Computed values

r²SCAN run on HfNi₄Li (F4̄3m, No. 216) finished: unit cell volume (24 atoms) = 298.8 Å³, volume per atom = 12.45 Å³
PET-OMat-S (machine-learned potential) run on CuInSe₂ (R3m, No. 160) finished: unit cell volume (hexagonal axes) = 303.6 Å³, number of formula units Z = 3, volume per atom = 25.30 Å³
PET-OMAD-S (machine-learned potential) run on Li₅CuSb₂S₈ (P1, No. 1) finished: unit cell volume (Z = 1) = 335.8 Å³
PBEsol run on Cs₃CuAu₂Zr₃N₆ (C222, No. 21) finished: unit cell volume = 617.9 Å³, number of formula units Z = 2, volume per atom = 20.60 Å³
LDA run on Mg₅ZnO₆ (P6̄m2, No. 187) finished: unit cell volume (12 atoms) = 131.0 Å³, volume per atom = 10.92 Å³
r²SCAN run on CaCuZn (Imm2, No. 44) finished: unit cell volume = 232.9 Å³, number of atoms in the cell = 12, volume per atom = 19.41 Å³
r2SCAN+rVV10 run on LiGaI₃ (P3̄1m, No. 162) finished: unit cell volume (Z = 2) = 344.2 Å³
r²SCAN run on Ba₂InGaO₅ (Imma, No. 74) finished: unit cell volume (Z = 4) = 565.9 Å³